First-principles data

With DFT-r2SCAN, we obtain for orthorhombic HfZrCuSi<sub>4</sub> (space group Cmcm) a heat of formation of -0.6 eV per atom.
Calculations on tetragonal UCuAs<sub>2</sub> (space group P4/nmm) with DFT-PBEsol yield a heat of formation of -0.4 eV per atom.
Calculations on orthorhombic MoWB (space group Cmcm) with TM yield a heat of formation of -0.4 eV per atom.
With DFT-r2SCAN, we obtain for SrCo2Ga3Al6 (space group P6/mmm) a heat of formation of -0.4 eV per atom.
With DFT-r2SCAN, we obtain for hexagonal Ti<sub>6</sub>PdAs<sub>2</sub> (space group P-62m) a heat of formation of -0.7 eV per atom.
With HSE06+D3, we obtain for rhombohedral HfSi<sub>2</sub>N<sub>4</sub> (space group R-3m) a heat of formation of -1.3 eV per atom.
Calculations on monoclinic Mg<sub>5</sub>Ag<sub>2</sub> (space group C2/c) with DFT-r2SCAN yield a heat of formation of -0.1 eV per atom.
With PET-OMAD-S (machine-learned potential), we obtain for orthorhombic Ba<sub>2</sub>Y<sub>2</sub>AgAuSe<sub>2</sub>Te<sub>4</sub> (space group Amm2) a heat of formation of -1.3 eV per atom.